We ran DFT-r2SCAN on Pt7AlSi2 in No. 139 and found that its nearest neighbours (Pt–Si) is 2.43 Å, its nearest neighbours (Pt–Al) is 2.78 Å and its nearest neighbours (Pt–Pt) is 2.78 Å.
When Mg8V5O16 in No. 1 is calculated with r2SCAN+U, the nearest neighbours (V–O) is 1.91 Å and the nearest neighbours (Mg–O) is 1.96 Å.
When Y2Ru2Sn in C2/c is calculated with DFT-r2SCAN, the nearest neighbours (Ru–Ru) is 2.39 Å, the nearest neighbours (Ru–Sn) is 2.72 Å and the nearest neighbours (Y–Ru) is 2.97 Å.
When K3In2Sb3 in Cmcm is calculated with r2SCAN+rVV10, the nearest neighbours (In–Sb) is 2.91 Å and the nearest neighbours (K–Sb) is 3.30 Å.
We ran r2SCAN+rVV10 on CsKAu4P2 in I-4m2 and found that its nearest neighbours (Au–P) is 2.32 Å, its nearest neighbours (K–Au) is 3.73 Å and its nearest neighbours (Cs–Au) is 3.76 Å.
We ran DFT-r2SCAN on NiPd3Cu6 in No. 11 and found that its nearest neighbours (Ni–Cu) is 2.41 Å, its nearest neighbours (Cu–Cu) is 2.46 Å and its nearest neighbours (Pd–Cu) is 2.53 Å.
We ran r2SCAN+rVV10 on Li2ScNpCl8 in No. 10 and found that its nearest neighbours (Sc–Cl) is 2.47 Å, its nearest neighbours (Li–Cl) is 2.58 Å and its nearest neighbours (Np–Cl) is 2.68 Å.
We ran r2SCAN+rVV10 on Ho4Te3S4 in No. 12 and found that its nearest neighbours (Ho–S) is 2.66 Å, its nearest neighbours (Te–Te) is 2.80 Å and its nearest neighbours (Ho–Te) is 3.07 Å.
When Y3Cu in No. 62 is calculated with DFT-r2SCAN, the nearest neighbours (Y–Cu) is 2.83 Å.
When Ba6AgTe2I3 in No. 12 is calculated with r2SCAN+rVV10, the nearest neighbours (Ag–Ba) is 3.31 Å, the nearest neighbours (Ba–Te) is 3.44 Å and the nearest neighbours (Ba–I) is 3.58 Å.
When Li2PuGeSe4 in P2/m is calculated with DFT-r2SCAN, the nearest neighbours (Pu–Se) is 2.79 Å, the nearest neighbours (Ge–Se) is 2.80 Å and the nearest neighbours (Li–Se) is 2.82 Å.
We ran r2SCAN+rVV10 on SrAcGaS4 in No. 11 and found that its nearest neighbours (Ga–S) is 2.24 Å, its nearest neighbours (Ac–S) is 2.96 Å and its nearest neighbours (Sr–S) is 2.97 Å.